First-principles data

Compound	Symmetry	Theory	Result
germanium nitride (Ge₃N₄)	Pmn2₁, orthorhombic	r2SCAN meta-GGA	cell volume (Z = 2) 172.2 Å³
CaZnO₂	Pnma, orthorhombic	r2SCAN+D3(BJ)	cell volume (16 atoms) 187.2 Å³
Cd₂SnSSe₂	I4mm, tetragonal	PET-OMat-S (machine-learned potential)	cell volume 290.9 Å³; number of atoms in the cell 12
Sn₂SiC	Cm, monoclinic	r2SCAN meta-GGA	cell volume 352.9 Å³; number of atoms in the cell 16; volume per atom 22.05 Å³
PtPd₂NiGe₂	P-4m2, tetragonal	DFT (PBEsol)	cell volume (6 atoms) 86.46 Å³; volume per atom 14.41 Å³
SrCrCoPdP₃	Pc, monoclinic	r2SCAN meta-GGA	cell volume (70 atoms) 1182 Å³
UVP	Pnma, orthorhombic	r2SCAN meta-GGA	cell volume 191.6 Å³; number of atoms in the cell 12
ordered Mg₀.₂Zn₀.₈Se	I-4m2, tetragonal	r2SCAN+D4	cell volume (20 atoms) 463.2 Å³